- orthorhombic ZrCo6Ga5 (Cmmm): r2SCAN electrons per atom (filled shells, Zr 4d) 3.3, band centre from the Fermi level (filled shells, Zr 4d) -3.07 eV, electrons per atom (filled shells, Co 3d) 8.0, band centre from the Fermi level (filled shells, Co 3d) -2.01 eV, electrons per atom (filled shells, Ga 4s) 1.1, band centre from the Fermi level (filled shells, Ga 4s) -7.63 eV
- tetragonal Hf3CuZn12 (P4/mmm): r2SCAN electrons per atom (filled shells, Hf 5d) 4.1, band centre from the Fermi level (filled shells, Hf 5d) -1.91 eV, electrons per atom (filled shells, Cu 3d) 9.8, band centre from the Fermi level (filled shells, Cu 3d) -3.55 eV, electrons per atom (filled shells, Zn 3d) 10, band centre from the Fermi level (filled shells, Zn 3d) -7.39 eV
- trigonal BaAlSiH (P3m1): r2SCAN electrons per atom (filled shells, Ba 5p) 6.0, band centre from the valence band top (filled shells, Ba 5p) -13.04 eV, electrons per atom (filled shells, Al 3p) 2.2, band centre from the valence band top (filled shells, Al 3p) -3.38 eV, electrons per atom (filled shells, Si 3p) 3.6, band centre from the valence band top (filled shells, Si 3p) -1.43 eV
- BaCu2SnS4 (C2): r2SCAN electrons per atom (filled shells, Ba 5p) 6.0, band centre from the valence band top (filled shells, Ba 5p) -12.98 eV, electrons per atom (filled shells, Cu 3d) 9.7, band centre from the valence band top (filled shells, Cu 3d) -1.70 eV, electrons per atom (filled shells, Sn 5s) 1.2, band centre from the valence band top (filled shells, Sn 5s) -8.90 eV